{"compound": "Cl2Zr", "space_group": "Pmmn", "method": "a learned potential, which relaxed it where DFT didn't", "V (MLIP-relaxed) [Å3/atom]": 22.24, "MLIP formation energy of the MLIP-relaxed structure [eV per atom]": -1.821, "distance to the convex hull for the structure optimised solely with a machine-learnt potential [meV atom⁻¹]": 107}
{"compound": "BaBi2", "space_group": "I4/mmm", "method": "the learned potential PET-MAD, at its own relaxed structure and not DFT's", "V (MLIP-relaxed) [Å3/atom]": 40.48, "MLIP formation energy of the MLIP-relaxed structure [eV per atom]": -0.689, "distance to the convex hull for the structure optimised solely with a machine-learnt potential [meV atom⁻¹]": 128}
{"compound": "I2IrLu2", "space_group": "P-3m1", "method": "a learned potential, which relaxed it where DFT didn't", "V (MLIP-relaxed) [Å3/atom]": 29.49, "MLIP formation energy of the MLIP-relaxed structure [eV per atom]": -1.129, "distance to the convex hull for the structure optimised solely with a machine-learnt potential [meV atom⁻¹]": 141}
{"compound": "Cs4V3F10", "space_group": "C2/m", "method": "the learned potential PET-OMATPES, at its own relaxed structure and not DFT's", "V (MLIP-relaxed) [Å3/atom]": 19.11, "MLIP formation energy of the MLIP-relaxed structure [eV per atom]": -3.012, "distance to the convex hull for the structure optimised solely with a machine-learnt potential [meV atom⁻¹]": 36}
{"compound": "Ba2InO6Te", "space_group": "Fm-3m", "method": "a learned potential, which relaxed it where DFT didn't", "V (MLIP-relaxed) [Å3/atom]": 14.51, "MLIP formation energy of the MLIP-relaxed structure [eV per atom]": -2.254, "distance to the convex hull for the structure optimised solely with a machine-learnt potential [meV atom⁻¹]": 80}
{"compound": "CsMg4Ga4", "space_group": "P4/mmm", "method": "a learned potential, which relaxed it where DFT didn't", "V (MLIP-relaxed) [Å3/atom]": 24.33, "MLIP formation energy of the MLIP-relaxed structure [eV per atom]": -0.033, "distance to the convex hull for the structure optimised solely with a machine-learnt potential [meV atom⁻¹]": 119}
{"compound": "Li2CuAl3", "space_group": "R-3m", "method": "a learned potential, which relaxed it where DFT didn't", "V (MLIP-relaxed) [Å3/atom]": 16.22, "MLIP formation energy of the MLIP-relaxed structure [eV per atom]": -0.119, "distance to the convex hull for the structure optimised solely with a machine-learnt potential [meV atom⁻¹]": 88}
{"compound": "C4O4RbTl", "space_group": "C2/m", "method": "a learned potential, which relaxed it where DFT didn't", "V (MLIP-relaxed) [Å3/atom]": 16.58, "MLIP formation energy of the MLIP-relaxed structure [eV per atom]": -0.831, "distance to the convex hull for the structure optimised solely with a machine-learnt potential [meV atom⁻¹]": 340}
{"compound": "F6MnPu", "space_group": "Fm-3m", "method": "the learned potential PET-OMATPES, at its own relaxed structure and not DFT's", "V (MLIP-relaxed) [Å3/atom]": 18.94, "MLIP formation energy of the MLIP-relaxed structure [eV per atom]": -3.520, "distance to the convex hull for the structure optimised solely with a machine-learnt potential [meV atom⁻¹]": 21}
{"compound": "Cd4LiMgTb", "space_group": "I-4m2", "method": "a learned potential, which relaxed it where DFT didn't", "V (MLIP-relaxed) [Å3/atom]": 21.13, "MLIP formation energy of the MLIP-relaxed structure [eV per atom]": -0.233, "distance to the convex hull for the structure optimised solely with a machine-learnt potential [meV atom⁻¹]": 19}
{"compound": "BiInPt", "space_group": "F-43m", "method": "a learned potential, which relaxed it where DFT didn't", "V (MLIP-relaxed) [Å3/atom]": 23.40, "MLIP formation energy of the MLIP-relaxed structure [eV per atom]": -0.273, "distance to the convex hull for the structure optimised solely with a machine-learnt potential [meV atom⁻¹]": 96}
{"compound": "BeLaSi", "space_group": "P6_3/mmc", "method": "a learned potential, which relaxed it where DFT didn't", "V (MLIP-relaxed) [Å3/atom]": 20.00, "MLIP formation energy of the MLIP-relaxed structure [eV per atom]": -0.624, "distance to the convex hull for the structure optimised solely with a machine-learnt potential [meV atom⁻¹]": -43}
{"compound": "Be2Ca", "space_group": "Fd-3m", "method": "a learned potential, which relaxed it where DFT didn't", "V (MLIP-relaxed) [Å3/atom]": 15.94, "MLIP formation energy of the MLIP-relaxed structure [eV per atom]": 0.369, "distance to the convex hull for the structure optimised solely with a machine-learnt potential [meV atom⁻¹]": 429}
{"compound": "BaRu2Sb2", "space_group": "I4/mmm", "method": "the learned potential PET-MAD, at its own relaxed structure and not DFT's", "V (MLIP-relaxed) [Å3/atom]": 24.83, "MLIP formation energy of the MLIP-relaxed structure [eV per atom]": -0.532, "distance to the convex hull for the structure optimised solely with a machine-learnt potential [meV atom⁻¹]": 52}
{"compound": "PSiV", "space_group": "P4/nmm", "method": "the learned potential PET-OMATPES, at its own relaxed structure and not DFT's", "V (MLIP-relaxed) [Å3/atom]": 13.26, "MLIP formation energy of the MLIP-relaxed structure [eV per atom]": -0.502, "distance to the convex hull for the structure optimised solely with a machine-learnt potential [meV atom⁻¹]": 85}
{"compound": "Ba2O8Ti2Zr", "space_group": "P4bm", "method": "a learned potential, which relaxed it where DFT didn't", "V (MLIP-relaxed) [Å3/atom]": 17.02, "MLIP formation energy of the MLIP-relaxed structure [eV per atom]": -3.340, "distance to the convex hull for the structure optimised solely with a machine-learnt potential [meV atom⁻¹]": 185}
{"compound": "Ag2Ga6Sr3Zn4", "space_group": "I4/mmm", "method": "the learned potential PET-MAD, at its own relaxed structure and not DFT's", "V (MLIP-relaxed) [Å3/atom]": 20.57, "MLIP formation energy of the MLIP-relaxed structure [eV per atom]": -0.406, "distance to the convex hull for the structure optimised solely with a machine-learnt potential [meV atom⁻¹]": 6}
{"compound": "AsFeMnO5", "space_group": "C2/c", "method": "a learned potential, which relaxed it where DFT didn't", "V (MLIP-relaxed) [Å3/atom]": 12.03, "MLIP formation energy of the MLIP-relaxed structure [eV per atom]": -1.760, "distance to the convex hull for the structure optimised solely with a machine-learnt potential [meV atom⁻¹]": 41}
{"compound": "Ta5Ni11Pt2Te2", "space_group": "Immm", "method": "a learned potential, which relaxed it where DFT didn't", "V (MLIP-relaxed) [Å3/atom]": 14.88, "MLIP formation energy of the MLIP-relaxed structure [eV per atom]": -0.306, "distance to the convex hull for the structure optimised solely with a machine-learnt potential [meV atom⁻¹]": 131}
{"compound": "ZrOCl", "space_group": "Pmmn", "method": "the learned potential PET-MAD, at its own relaxed structure and not DFT's", "V (MLIP-relaxed) [Å3/atom]": 19.93, "MLIP formation energy of the MLIP-relaxed structure [eV per atom]": -2.669, "distance to the convex hull for the structure optimised solely with a machine-learnt potential [meV atom⁻¹]": 194}
{"compound": "FOTi", "space_group": "P4/mmm", "method": "a learned potential, which relaxed it where DFT didn't", "V (MLIP-relaxed) [Å3/atom]": 10.67, "MLIP formation energy of the MLIP-relaxed structure [eV per atom]": -3.290, "distance to the convex hull for the structure optimised solely with a machine-learnt potential [meV atom⁻¹]": 43}
{"compound": "Au2BaPb3", "space_group": "P6/mmm", "method": "a learned potential, which relaxed it where DFT didn't", "V (MLIP-relaxed) [Å3/atom]": 28.14, "MLIP formation energy of the MLIP-relaxed structure [eV per atom]": -0.255, "distance to the convex hull for the structure optimised solely with a machine-learnt potential [meV atom⁻¹]": 108}
{"compound": "BaHgPd", "space_group": "P2_13", "method": "a learned potential, which relaxed it where DFT didn't", "V (MLIP-relaxed) [Å3/atom]": 29.83, "MLIP formation energy of the MLIP-relaxed structure [eV per atom]": -0.550, "distance to the convex hull for the structure optimised solely with a machine-learnt potential [meV atom⁻¹]": 106}
{"compound": "CaRh2P2", "space_group": "I4/mmm", "method": "the learned potential PET-MAD, at its own relaxed structure and not DFT's", "V (MLIP-relaxed) [Å3/atom]": 15.59, "MLIP formation energy of the MLIP-relaxed structure [eV per atom]": -1.063, "distance to the convex hull for the structure optimised solely with a machine-learnt potential [meV atom⁻¹]": 26}